crystal, space group, system, method, formation energy with Fermi level in mid gap [eV]
Ag2GeS3, Cc, "Ge vacancy, in the growth that favours it most", r²SCAN with HSE06 band edges, 1.20